Calculated properties

1. Hf (P63/mmc): r2SCAN vibrational free energy (50 K) 17 meV/atom, vibrational free energy (100 K) 10 meV/atom, vibrational free energy (200 K) -20 meV/atom, vibrational free energy (298 K) -61 meV/atom, vibrational free energy (600 K) -233 meV/atom, vibrational free energy (1000 K) -521 meV/atom
2. trigonal Pb2Mg3SnS6 (P3m1, no. 156): PET-OMat-S (machine-learned potential) volume 21.9 Å³ per atom
3. tetragonal Rb2NpO4 (I4/mmm, no. 139): r2SCAN+U magnetic moment 0.00 μB per atom
4. tetragonal MgGa2Bi (P4/mmm, no. 123): r2SCAN wavelength (dip in reflectance) 580 nm, reflectance (dip in reflectance) 73 %
5. enargite Cu3AsS4, temperature: 300 K: r2SCAN cubic forces at classical thermal displacements percent of harmonic 24, four phonon percent of heat carrying phonons scattering 11, tunnelling percent of conductivity 4
6. orthorhombic SrYO(BO3) (Pnma, no. 62): HSE06 calculated band gap 5.90 eV
7. TiO2(100) [P42/mnm] with a rhombohedral KBrO3(11-20) overlayer: r2SCAN+rVV10 work of separation 0.576 J/m², shortest distance across 2.16 Å, interface dipole -2.04 eV
8. triclinic Ge2MoF8 (P-1, no. 2): r2SCAN+U+rVV10 magnetic moment 0.18 μB per atom
9. hexagonal La2PdPtP2 (P-6m2, no. 187): r2SCAN calculated band gap 0.00 eV
10. orthorhombic Sc3Pt4Ga4 (Immm, no. 71): r2SCAN formation energy -1.00 eV per atom
11. InGeSb2 (R-3m): PBEsol volume 25.5 Å³ per atom
12. orthorhombic Ta2OsIr2NiZn2 (C222, no. 21), at 10 GPa: r2SCAN lattice constant a 5.765 Å, lattice constant b 17.22 Å, lattice constant c 6.760 Å, density 16.71 g/cm³, mean distance to the nearest neighbour 2.621 Å, shortest distance from Zn to its first shell of neighbours 2.604 Å
13. CuAl3O6 (Pc): r2SCAN volume 8.7 Å³ per atom
14. hexagonal Zr2NiAs2 (P63/mmc, no. 194), holes: HSE06 + SOC Seebeck coefficient at 900 K (doping 1e+18 per cm³) -32 μV/K, Seebeck coefficient at 900 K (doping 1e+19 per cm³) -32 μV/K, Seebeck coefficient at 900 K (doping 1e+20 per cm³) -30 μV/K, Seebeck coefficient at 900 K (doping 1e+21 per cm³) -4 μV/K
15. monoclinic Cs2Sr2NpS6 (C2/m, no. 12): r2SCAN+rVV10 quadrupole coupling size (Sr) 25.6 MHz, highest NQR line (Sr) 4.26 MHz
16. orthorhombic C6H3I3 (P212121, no. 19): PET-MAD-S 1.6+D3(BJ) (machine-learned potential) (remark: without LO-TO splitting) highest zone-center phonon 3197 cm⁻¹